Task: estimate the PBEsol result for chalcopyrite LiGaSe2.
Answer: bulk elastic modulus 39 GPa

Task: estimate the PBEsol result for rock-salt SrSe (space group Fm-3m) (+0.75% strain applied along the [001] axis).
Answer: bulk elastic modulus 44 GPa
In experiments on unstrained SrSe (rock-salt, Fm-3m), the bulk modulus is 43 GPa.

Task: estimate the r2SCAN result for CeOs5B3 (cerium osmium boride) (space group Pm).
Answer: bulk elastic modulus 273 GPa

Task: estimate the PET-OMAD-S (machine-learned potential) result for YPbS2 (space group P4/mmm).
Answer: bulk elastic modulus 75 GPa

Task: estimate the r2SCAN result for Li2TiGeO5 (space group P4/nmm).
Answer: bulk elastic modulus 103 GPa

Q: What does PET-OMAD-S (machine-learned potential) give for Pb2NH (space group R-3m)?
A: The bulk elastic modulus is 53 GPa.

Task: estimate the PBEsol result for HgZn2SSe2 (space group I-4m2).
Answer: bulk elastic modulus 64 GPa

Task: estimate the PET-OMAD-S (machine-learned potential) result for purple gold (AuAl2).
Answer: bulk elastic modulus 102 GPa

Q: What does r2SCAN give for YRhIr2B2 (yttrium rhodium iridium boride) (space group Cmmm)?
A: The bulk elastic modulus is 249 GPa.

Q: What does MACE-MPA-0 (machine-learned potential) give for TiNbC2 (titanium niobium carbide) (space group P-3m1)?
A: The bulk elastic modulus is 259 GPa.

Task: estimate the PBEsol result for Heusler LiNi2Sn.
Answer: bulk elastic modulus 126 GPa

Q: What does r2SCAN give for Gd2Ga3Ge (space group P-6m2)?
A: The bulk elastic modulus is 81 GPa.

Task: estimate the PET-OMAD-S (machine-learned potential) result for FeSi-type RuSi.
Answer: bulk elastic modulus 203 GPa

Q: What does PBEsol give for ordered Hf0.75Zr0.25N (space group P-6m2)?
A: The bulk elastic modulus is 276 GPa.

Task: estimate the PET-OMAD-S (machine-learned potential) result for BaPbF4 (space group P4/mmm).
Answer: bulk elastic modulus 63 GPa

Q: What does MACE-MPA-0 (machine-learned potential) give for TaMo3N4 (space group P-6m2)?
A: The bulk elastic modulus is 392 GPa.